Calculated properties

Compound  Space group  System  Method  ⟨δ⟩ relative to a ¹⁸⁹Ir Mössbauer source [mm/s]
K₂UOs₃O₁₂  C2, No. 5  189Os Mössbauer resonance  r²SCAN  -0.35